According to r²SCAN+rVV10 and r²SCAN, SrCuSbSe3 in P21/m has an αe of 1.24, an e⁻ polaron binding energy of 27 meV, a hole Fröhlich parameter αh of 3.15, a hole-polaron binding energy Eb of 70 meV and a mean longitudinal optical phonon energy of 21 meV.
At the r²SCAN+rVV10 and r²SCAN level, K1 Te2 Y1 in R-3m shows an αe of 1.48, an e⁻ polaron binding energy of 34 meV, a m*_pol (electron) of 0.67 m_0, a hole Fröhlich parameter αh of 1.40, a hole-polaron binding energy Eb of 32 meV and a m* (hole polaron) of 0.64 m_0.
At the DFT-r2SCAN level, Al1 In1 P2 in P-4m2 shows an αe of 0.318, an e⁻ polaron binding energy of 15 meV, a m*_pol (electron) of 0.42 m_0, a hole Fröhlich parameter αh of 0.328, a hole-polaron binding energy Eb of 16 meV and a m* (hole polaron) of 0.48 m_0.
At the DFT-r2SCAN level, 51R-SiC shows an αe of 0.473, an e⁻ polaron binding energy of 58 meV, a m*_pol (electron) of 0.62 m_0 and a mean longitudinal optical phonon energy of 121 meV.
According to DFT-r2SCAN, Sr5V3O12Cl in P63/m has an αe of 13.8 and a mean longitudinal optical phonon energy of 42 meV.
At the DFT-r2SCAN level, cubic HfV2O7 in Pa-3 shows an αe of 3.03, an e⁻ polaron binding energy of 212 meV, a m*_pol (electron) of 1.9 m_0 and a mean longitudinal optical phonon energy of 67 meV.
According to DFT-r2SCAN, YSbO4 in C2/c has an αe of 1.64, an e⁻ polaron binding energy of 112 meV, a m*_pol (electron) of 0.58 m_0, a hole Fröhlich parameter αh of 5.03, a hole-polaron binding energy Eb of 362 meV and a mean longitudinal optical phonon energy of 67 meV.
According to r²SCAN+rVV10 and r²SCAN, Cd3 Cl3 P1 in P-3m1 has an αe of 1.81, an e⁻ polaron binding energy of 38 meV, a m*_pol (electron) of 0.38 m_0, a hole Fröhlich parameter αh of 13.0 and a mean longitudinal optical phonon energy of 21 meV.